First-principles data

BaPr₂Sc₂O₇ (space group P4₂/mnm, No. 136), missing Pr atom by r2SCAN with HSE06 band edges (remark: further charges may be stable) -> E_ZPL (electron capture, initial charge -2) 3.65 eV, reorganisation energy λ for electron capture by a centre of charge -2 1.21 eV, mean energy of the phonons coupled to electron capture by a center of charge -2 53 meV, lower limit of the Huang-Rhys parameter for electron capture at q = -2 22.9, classical electron capture barrier ΔEb (initial charge -2) 1.24 eV, luminescence peak if a centre of charge -2 captures an electron radiatively 2.44 eV